| Crystal | Symmetry | Case | Theory | Phonon-limited resistivity at 300 K in r2SCAN, with any correction for spin-orbit coupling [μΩ cm] | Mean free path of electrons at 300 K in r2SCAN, with any correction for spin-orbit coupling [nm] |
|---|---|---|---|---|---|
| Y5SiS4 | I4/m, #87 | spin-orbit: if heavy | phonons alone in r²SCAN, at 300 K | 20.01 | 8.1 |